## Ga2NSb (space group P3m1, No. 156)
PBE results
density: 5.721 g/cm³
mean distance to the nearest neighbour: 2.216 Å
lattice constant a: 3.768 Å
lattice constant c: 12.99 Å
mean distance from the Sb site to its 4 nearest neighbours: 2.611 Å